We ran r2SCAN on FeCo2Rh9 (P4/mmm) and found that its conventional cell volume is 160.3 Å³ and its number of atoms in the cell is 12.
When TbAsS (Pnma) is calculated with PBE, the conventional cell volume is 253.7 Å³ and the number of atoms in the cell is 12.
When Ba3Zn2O5 (Immm) is calculated with r2SCAN, the conventional cell volume (Z = 2) is 336.9 Å³.
When BaAl2ZrO6 (Imm2) is calculated with SevenNet-0 (machine-learned potential), the conventional cell volume is 224.7 Å³ and the number of formula units Z is 2.
We ran r2SCAN-L on Hf2Nb2CN3 (P4/mmm) and found that its conventional cell volume is 90.66 Å³ and its number of formula units Z is 1.
When HgZnSSe (R3m) is calculated with Stillinger-Weber (force field), the conventional cell volume (hexagonal axes) is 288.1 Å³ and the number of formula units Z is 3.
When ScGa3O6 (Cm) is calculated with GFN1-xTB (tight binding), the conventional cell volume is 215.3 Å³ and the number of formula units Z is 2.
When HfZrSi2 (Pmn2_1) is calculated with PBEsol, the conventional cell volume is 135.8 Å³ and the number of formula units Z is 2.
When LiTiMnH6 (F-43m) is calculated with r2SCAN, the conventional cell volume is 224.3 Å³, the number of atoms in the cell is 36 and the volume per atom is 6.230 Å³.
We ran revTPSS on half-Heusler MgNiSb (F-43m) and found that its conventional cell volume is 217.2 Å³ and its number of formula units Z is 4.
When BaY2S4 (Pnma) is calculated with r2SCAN, the conventional cell volume (Z = 4) is 723.2 Å³.
When Tl2InGaSe4 (I-42m) is calculated with MACE-MPA-0 (machine-learned potential), the conventional cell volume is 466.5 Å³ and the number of atoms in the cell is 16.
When Ag3Al5S9 (P1) is calculated with r2SCAN, the conventional cell volume is 731.3 Å³, the number of formula units Z is 2 and the volume per atom is 21.51 Å³.
We ran r2SCAN on Li2AuNpO6 (C2/m) and found that its conventional cell volume is 252.0 Å³, its number of formula units Z is 2 and its volume per atom is 12.60 Å³.
When Na2SnGeCl6 (R3) is calculated with r2SCAN+rVV10, the conventional cell volume (hexagonal axes) is 849.9 Å³ and the number of atoms in the cell is 30.
We ran PBEsol on LaAs2FeO6 (R3m) and found that its conventional cell volume (hexagonal axes, Z = 3) is 499.6 Å³.
When LiTlSe2 (I-42d) is calculated with HSE06, the conventional cell volume is 435.3 Å³ and the number of atoms in the cell is 16.
When HfCoPdIn (P4/nmm) is calculated with PBEsol, the conventional cell volume (8 atoms) is 126.8 Å³ and the volume per atom is 15.85 Å³.
We ran r2SCAN on CaZnGeH (P4/nmm) and found that its conventional cell volume is 130.6 Å³ and its number of atoms in the cell is 8.
When lead difluoride (Fm-3m) is calculated with PBEsol, at 300 K with vibrations, on the crystal relaxed again in that, the conventional cell volume (Z = 4) is 211.4 Å³.
We ran PBEsol on LiHgPO4 (Pnma) and found that its conventional cell volume is 338.3 Å³ and its number of atoms in the cell is 28.
When Ti2VS3 (P6_322) is calculated with r2SCAN, the conventional cell volume (12 atoms) is 172.1 Å³ and the volume per atom is 14.34 Å³.
When PdAuBi8 (C222) is calculated with PET-OMat-S (machine-learned potential), the conventional cell volume is 589.9 Å³, the number of formula units Z is 2 and the volume per atom is 29.49 Å³.
We ran MACE-MPA-0 (machine-learned potential) on Co3Ir (P3m1) and found that its conventional cell volume (Z = 3) is 145.3 Å³.